First-principles data

Cs4SrMg3F12 (space group R-3m)
functional: DFT (r2SCAN)
formation energy: -3.56 eV/atom

Ag2HgSiTeS3 (space group Cm)
functional: HSE06 + SOC
undoped Seebeck coefficient (best conducting, 600 K): -230 μV/K
undoped Seebeck coefficient (best conducting, 900 K): -147 μV/K
undoped Seebeck coefficient (second, 600 K): -824 μV/K
undoped Seebeck coefficient (second, 900 K): -574 μV/K
undoped Seebeck coefficient (third, 600 K): -604 μV/K
undoped Seebeck coefficient (third, 900 K): -423 μV/K

Li4NiTiO6 (space group C2)
functional: r²SCAN+U
energy above hull: 16 meV/atom
density: 3.80 g/cm³

Sc2PdAu (space group P4/mmm)
functional: PET-OMat-S (machine-learned potential)
bulk modulus: 106 GPa

Sr2Cu2PAs (space group P-6m2)
functional: DFT (r2SCAN)
lowest optical phonon at the zone centre (negative if imaginary): 87.67 cm⁻¹

Sr8AuGa2 (space group Cm)
functional: DFT (r2SCAN)
nearest neighbours (Sr–Ga): 3.19 Å
nearest neighbours (Sr–Au): 3.23 Å

LiCa2AgCl6 (space group R3), at 1 GPa
functional: HSE06+BSE
binding energy of the lowest direct exciton: 1.351 eV
reflectance at 589 nm: 9.220 %
refractive index at 589 nm: 1.872

(100)-oriented TmNiC2 surface (space group Amm2), a half-occupied layer of Tm termination above NiC2
functional: DFT (r2SCAN)
work function: 3.31 eV

CaZn2SiAs (space group I4mm)
functional: DFT-PBEsol
volume: 18.6 Å³/atom

Na2SrPbCl6 (space group R3)
functional: DFT (r2SCAN)
lowest optical phonon at the zone centre (negative if imaginary): 62.54 cm⁻¹
mean electronic relative permittivity: 2.853
long-wavelength refractive index (mean over directions): 1.689
birefringence (extraordinary less ordinary index): -0.013

Zr2Ni3 (space group Cmcm)
functional: DFT (r2SCAN)
density: 7.94 g/cm³
energy above competing phases: 94 meV/atom
cohesive energy: 5.41 eV/atom
states at Fermi level: 0.64 per eV per atom
expt.: Zr2Ni3 (amorphous): density = 7.81 g/cm³

La3Cu4P4O2 (space group I4/mmm)
functional: DFT (r2SCAN)
colour CIELAB (L*): 71
colour CIELAB (a*): -6
colour CIELAB (b*): -7
colour CIELAB (C*): 9